The (11-23) surface of Nb2V3Ge (space group R-3m) was studied in GGA-PBEsol, where its E_vac − EF equals 3.99 eV.
Within r²SCAN, the (100) surface plane of Ca3Au2Ga4 (space group C2/m) (Au-terminated, with Ga beneath) is found to have an E_vac − EF of 3.96 eV.
The (101) surface plane of TaNb5Sb2 (space group P-4m2) (terminated by 2 Nb, with 2 Nb and TaNb beneath) was studied in r²SCAN, where its E_vac − EF equals 3.54 eV.
Within HSE, the (101) surface plane of V8Cr (space group I4/mmm) (slab thickness = 11.1 Å) is found to have an E_vac − EF of 3.69 eV.